Computed values

VW4Mo4 [Fmmm] | r²SCAN | hyperbolic spectral bandwidth Δ(ħω): 0.00 eV | interband ε$_2$ averaged over 800–2500 nm: 26